DFT results

r²SCAN gives monoclinic Cu1 Ga1 (space group C2/m) a unit cell volume of 226.4 Å³, a number of formula units Z of 8 and a volume per atom of 14.15 Å³.